Crystal & Space group & System & Functional & Tensile surface stress τ averaged over in-plane directions [N/m] \\
\hline
orthorhombic Co2TeO3F2 (001) & Pnma & Te termination above 2 O (out of O2F2), 2 F (out of O2F2), O and 2 Co & r²SCAN+U & 0.7 \\
Y3Cu4Si4 & Immm & (121) surface, ending in Cu over Si & DFT-r2SCAN & 1.2 \\
monoclinic Cd2BiAg3O6 (001) & C2/m & half a plane of Ag termination above 3 O & DFT-r2SCAN & 0.0 \\
tetragonal InCu2Gd2 (100) & P4/mbm & Gd termination above Cu & DFT-r2SCAN & 1.1 \\
tetragonal V5SiC2 (102) & I4/mcm & C termination above V & DFT-r2SCAN & 1.9 \\
GaCrNbO6 & P42nm & (110) surface, ending in 3 O over Ga2Cr2Nb2O6 & DFT-r2SCAN & 1.5 \\
tetragonal CdSiAs2 (001) & P-4m2 & half a plane of Cd termination above As & DFT-r2SCAN & 0.0 \\
cubic Zr2C (110) & - & half a plane of C termination above Zr & DFT-r2SCAN & 1.3 \\